Computed values

* C6H6ClN5 in P2_1: r2SCAN+rVV10 theoretical direct gap Eg^dir 3.06 eV
* Cu3Au-type CrPt3, ε_biax = +1.5% in the (001) plane: r2SCAN mean density of states in a window of roughly ±0.2 eV centred on EF 1.274 states/eV per atom, average Fermi velocity 3.051 10⁵ m/s, spin polarization near EF 50.04 %, largest local magnetic moment (spin contribution) 3.217 μ_B, strain energy Es 5.839 meV per atom, average in-plane normal stress (+ tensile, − compressive) 4.035 GPa; vs experimental value: unstrained CrPt3 (Pm-3m): ordered moment = 2.22 μB (for Cr, 300 K, ordered alloy)
* GaH2(BH4) in C2/c, hole carriers: r2SCAN+SOC thermoelectric power at 600 K and a carrier density of 1e+18 cm⁻³ 700 μV/K, thermoelectric power at 600 K and a carrier density of 1e+19 cm⁻³ 502 μV/K, thermoelectric power at 600 K and a carrier density of 1e+20 cm⁻³ 306 μV/K, thermoelectric power at 600 K and a carrier density of 1e+21 cm⁻³ 127 μV/K
* YAg2F6 in Immm: HSE06 largest sphere-integrated Ag moment magnitude 0.35 μ_B
* Fm-3m K2Te(110)/Immm LiC(101) stack: r2SCAN+rVV10 work of interfacial separation 0.30 J/m², shortest distance across the interface 2.97 Å, dipole potential step across the interface 0.26 eV
* KNa2Ag3Cl6 in C2/m: r2SCAN+rVV10 me* 0.38 m0
* Ga2In4AsSb5 in Pmm2: optB88-vdW (remark: doubtful: it includes the strain energy of another functional's geometry) formation energy per atom -0.12 eV per atom
* NdSb in Fm-3m: HSE06 undoped Seebeck coefficient at 300 K -3 μV/K, undoped Seebeck coefficient at 600 K -7 μV/K, undoped Seebeck coefficient at 900 K -9 μV/K
* YAcCo4B4 in P4/mmm: r2SCAN 450 nm reflectance 40 %, 550 nm reflectance 48 %, 633 nm reflectance 52 %, 650 nm reflectance 52 %
* Sc4Co3Pt in Pmmm: r2SCAN on-site magnetic moment m_Pt 0.07 μ_B
* ScTiAu4Al2 in P4/mmm: r2SCAN 400–700 nm absorption cross section per volume of a sphere in water in the small-particle limit 15 μm²/μm³, 700–1350 nm absorption cross section per volume of a sphere in water in the small-particle limit 6.1 μm²/μm³
* Mo5B2P in I4/mcm: r2SCAN mean atoms-in-molecules (AIM) basin volume for Mo 13.3 Å³, mean atoms-in-molecules (AIM) basin volume for B 8.9 Å³, mean atoms-in-molecules (AIM) basin volume for P 14.8 Å³
* Ba2ZnF6 in P2_1/c: HSE06 theoretical direct gap Eg^dir 7.79 eV, theoretical band gap with SOC 7.79 eV
* GdTa3O9 in C2/m: r2SCAN electron effective mass along the b axis 0.47 m0, effective mass of electrons at an angle of 2° to the crystallographic a axis 0.75 m0, electron effective mass in a direction tilted 2 degrees from the perpendicular to the ab plane 6.0 m0
* La6Co2Pd in P-31m: r2SCAN+rVV10 ε2^inter(3 eV) 13, ε2^inter(5 eV) 4.0
* ThNAt in P4/nmm: rVV10 formation energy per atom -1.83 eV per atom